Computed values

## V-W-Ru compound V3WRu2 (space group P4/mmm, No. 123), 99Ru nuclear gamma resonance (NGR) spectrum
r²SCAN results
Ru Mössbauer isomer shift with respect to ruthenium metal: 0.06 mm/s
Ru quadrupole coupling constant: -0.20 mm/s
Vzz(Ru): -2.60 ×10²¹ V/m²
η of the EFG at Ru: 0.00

## thallium molybdenum fluoride (Tl3MoF6) (space group I4/m, No. 87)
r²SCAN results
theoretical minimum vertical gap between the valence and conduction bands: 0.90 eV

## Hf-Ru-Fe compound HfRuFe4 (space group F-43m, No. 216)
TM results
formation energy: -0.14 eV atom⁻¹

## Mo(111) (Im-3m) on CaMg2Sb2(0001) (P-3m1)
r²SCAN+rVV10 with HSE06 band edges results
remark: this method failed a lab check: a barrier's change between two metals on one substrate
barrier height ΦBn: 0.19 eV
barrier height ΦBp: 0.99 eV

## AgCuAl2Se4 (space group I-42m), electrons
HSE06+SOC results
S at carrier concentration 1e+18 cm⁻³ and T = 600 K: -358 μV K⁻¹
S at carrier concentration 1e+19 cm⁻³ and T = 600 K: -174 μV K⁻¹
S at carrier concentration 1e+20 cm⁻³ and T = 600 K: -54 μV K⁻¹

## VRuAs (space group F-43m), (111) surface, ending in V over Ru, from the bulk band edges
r²SCAN results
surface electron affinity χ: 3.58 eV

## Br3ClK2O2Os (space group Fmm2, No. 42)
HSE results
average distance between each Br atom and its closest neighbour: 2.549 Å

## carbon (C) (space group Fd-3m, No. 227), -1.5% biaxial strain in the (110) plane
rSCAN results
theoretical VBM–CBM gap: 4.09 eV
lab value: unstrained C (diamond, Fd-3m): band gap 5.4 eV (0 K)